{"compound": "cubic ScRhNiHg", "space_group": "F-43m", "method": "HSE06", "lowest zone-centre optic mode frequency (negative when imaginary) [cm-1]": 138.6}
{"compound": "orthorhombic Nb4RhIr3", "space_group": "Pmmm", "method": "r2SCAN", "electronic density of states N(EF) with SO coupling [per eV per atom]": 0.76, "cohesive energy Ec including the spin-orbit interaction [eV atom⁻¹]": 6.78}